Calculated properties

Hf2BiAs (P63/mmc)
functional: DFT-r2SCAN
unscreened plasma energy of free electrons: 2.42 eV
least unscreened plasma energy over polarisations: 2.18 eV
lowest plasmon: 17.89 eV
sunlight absorbed by an opaque piece: 48 %
daylight through a 10 nm film: 29 %
width of hyperbolic range: 0.00 eV

hexagonal Ca1 Ga1 Pd1 (P-62m)
functional: DFT-r2SCAN
unscreened plasma energy of free electrons: 4.73 eV
least unscreened plasma energy over polarisations: 4.45 eV
lowest plasmon: 12.68 eV
plasmonic quality −ε1/ε2 at 633 nm: 0.82
sunlight absorbed by an opaque piece: 34 %
daylight through a 10 nm film: 41 %